rhombohedral Na$_{8}$Si$_{7}$O$_{18}$ in R-3m, no. 166
functional: DFT-r2SCAN
energy above hull: 30 meV/atom
cohesive energy: 5.47 eV/atom
density: 3.02 g/cm³